formula; space group; functional; result
SnSTe; R3m; r2SCAN+D3(BJ); "cell volume V (hexagonal axes) 240.1 Å³; number of formula units Z 3"
w-BN; -; AM05; "cell volume V 23.71 Å³; number of atoms in the cell 4"
Th2PdAu3; P-6m2; DFT-PBEsol; cell volume V (6 atoms) 129.6 Å³
TaMo3S5Se3; Pm; PBE+D3(BJ); cell volume V (12 atoms) 222.1 Å³
Cd3Sn2Se3TeS; Cm; DFT-r2SCAN; cell volume V (Z = 2) 610.3 Å³
2H-WTe2; P63/mmc; DFT (LDA); "cell volume V 143.6 Å³; number of formula units Z 2"
Ag2Al3; I4/mmm; DFT-r2SCAN; cell volume V (10 atoms) 167.9 Å³
MgCd3Zn2Te5S; Cm; DFT-r2SCAN; cell volume V (Z = 2) 740.7 Å³
SrSiN2; I-42d; SevenNet-l3i5 (machine-learned potential); "cell volume V (16 atoms) 215.1 Å³; volume per atom 13.44 Å³"
BiSbSe3; P21/m; DFT-PBEsol; "cell volume V (Z = 2) 292.9 Å³; volume per atom 29.29 Å³"
V5O9; P1; r2SCAN+U; "cell volume V (28 atoms) 283.4 Å³; volume per atom 10.12 Å³"
Ag3InSb2; I4/mmm; TM; "cell volume V (Z = 2) 274.3 Å³; volume per atom 22.86 Å³"
YLaPdCu; F-43m; DFT-HSE06; "cell volume V (16 atoms) 372.5 Å³; volume per atom 23.28 Å³"
Sr3InCrO6; R-3c; DFT-r2SCAN; "cell volume V (hexagonal axes, 66 atoms) 908.2 Å³; volume per atom 13.76 Å³"
Ca3ZnTa4N4O8; P-42m; DFT-PBEsol; "cell volume V 237.6 Å³; number of formula units Z 1; volume per atom 11.88 Å³"
TiGeTe6; C2/m; rVV10; "cell volume V (32 atoms) 986.4 Å³; volume per atom 30.83 Å³"
GeHf3O8; P-4m2; MACE-MPA-0+D3(BJ) (machine-learned potential); "cell volume V 334.8 Å³; number of formula units Z 1"
CoAl2; Cmcm; DFT-PBEsol; "cell volume V (Z = 4) 151.8 Å³; volume per atom 12.65 Å³"
4H-SiC; -; SevenNet-0 (machine-learned potential); "cell volume V (8 atoms) 83.97 Å³; volume per atom 10.50 Å³"
Sc2AlGaN4; C2/m; PET-OMat-S (machine-learned potential); "cell volume V 165.1 Å³; number of atoms in the cell 16"
MoInO4; Cmmm; DFT-PBEsol; cell volume V (12 atoms) 144.0 Å³
tetragonal GeS2; I-42d; PBEsol+D3; "cell volume V 265.6 Å³; number of atoms in the cell 12"
AuBr; P42/ncm; vdW-DF-cx; "cell volume V 220.3 Å³; number of formula units Z 4"
Ge5S4Te; C2/m; DFT-r2SCAN; "cell volume V 430.3 Å³; number of formula units Z 2"
Cs2NiF6; Fm-3m; DFT-PBEsol; "cell volume V 687.7 Å³; number of formula units Z 4"
Ag2In; Pmmn; mBEEF; "cell volume V 114.8 Å³; number of atoms in the cell 6"
Cu4Al2InGaO8; C2/m; DFT-r2SCAN; cell volume V (32 atoms) 354.5 Å³
YNiC2; Amm2; PBE0; "cell volume V (Z = 2) 96.08 Å³; volume per atom 12.01 Å³"
ordered PtGe0.5Si0.5; Pmc21; MACE-MPA-0 (machine-learned potential); "cell volume V 127.7 Å³; number of atoms in the cell 8; volume per atom 15.96 Å³"
GeSe2; P6222; DFT-PBEsol; "cell volume V 306.8 Å³; number of atoms in the cell 9"
WNi2; Cmcm; DFT-HSE06; cell volume V (Z = 4) 144.1 Å³
Sm2Te; R-3m; DFT-HSE06; "cell volume V (hexagonal axes) 303.8 Å³; number of atoms in the cell 9"